| Formula | Symmetry | Functional | Result |
|---|---|---|---|
| orthorhombic In3Rh | Cmcm | r2SCAN | volume of the unit cell (Z = 4) 330.9 Å³; volume per atom 20.68 Å³ |
| trigonal Ag2ClBr | P3m1 | GFN1-xTB (tight binding) | cell volume V 118.6 Å³; number of formula units Z 1 |
| tetragonal AuRu4Hf5 | P4/mmm | r2SCAN | conventional cell volume (10 atoms) 173.9 Å³; volume per atom 17.39 Å³ |
| C-type Sc2O3 | - | r2SCAN+D4 | unit-cell volume (80 atoms) 944.0 Å³ |
| cubic NbAgO3 | Fd-3m | PBE | unit cell volume (Z = 16) 1163 Å³ |
| monoclinic ordered Ta0.5Nb0.5AsSe | C2/c | r2SCAN | unit cell volume 455.3 Å³; number of atoms in the cell 24 |
| tetragonal Be2SeI2 | I-4m2 | vdW-DF-cx | unit cell volume 250.7 Å³; number of atoms in the cell 10 |
| monoclinic Sn2TiO4 | C2/m | r2SCAN | unit-cell volume 227.2 Å³; number of atoms in the cell 14; volume per atom 16.23 Å³ |
| hexagonal ZrSiC2 | P6_3mc | SevenNet-l3i5+D3(BJ) (machine-learned potential) | unit cell volume (8 atoms) 108.0 Å³ |
| hexagonal Ni6ZrSi6 | P6/mmm | PBEsol | unit cell volume (13 atoms) 157.0 Å³; volume per atom 12.07 Å³ |
| orthorhombic In4Ir2Y5 | Pbam | r2SCAN | cell volume 531.5 Å³; number of atoms in the cell 22 |
| cubic ordered Mg0.5Cd0.5Al2O4 | F-43m | PBEsol | volume of the unit cell (56 atoms) 563.8 Å³; volume per atom 10.07 Å³ |
| trigonal AlCr8Ta3 | P3m1 | revTPSS | unit cell volume (12 atoms) 159.0 Å³ |
| rhombohedral Cu6Ir2Hg3Mg | R3m | BEEF-vdW | unit cell volume (hexagonal axes) 575.9 Å³; number of formula units Z 3; volume per atom 16.00 Å³ |
| cation-ordered wurtzite WZn3N4 | - | PBEsol | unit-cell volume 192.4 Å³; number of atoms in the cell 16 |
| tetragonal ZrYC2 | P4/mmm | PBEsol | unit cell volume 56.26 Å³; number of atoms in the cell 4 |
| orthorhombic WLaB4 | Pbam | r2SCAN | cell volume V 278.2 Å³; number of formula units Z 4; volume per atom 11.59 Å³ |
| rocksalt NpSb | - | SevenNet-0 (machine-learned potential) | unit cell volume 240.4 Å³; number of atoms in the cell 8 |
| orthorhombic Ta3BaO8 | Cmmm | r2SCAN | cell volume V 1268 Å³; number of formula units Z 8 |
| beta-Cr2P2O7 | - | r2SCAN+U | unit cell volume 258.3 Å³; number of atoms in the cell 22 |
| orthorhombic PtRh3V2 | Cmmm | r2SCAN | unit-cell volume 164.8 Å³; number of formula units Z 2 |
| monoclinic MoThTe2O9 | C2/c | r2SCAN | volume of the unit cell 1561 Å³; number of atoms in the cell 104; volume per atom 15.01 Å³ |
| triclinic SnCdCu2SeTe3 | P1 | r2SCAN | cell volume (Z = 2) 460.7 Å³; volume per atom 28.79 Å³ |
| Mg5Si | P-3m1 | r2SCAN | unit cell volume (Z = 12) 1619 Å³ |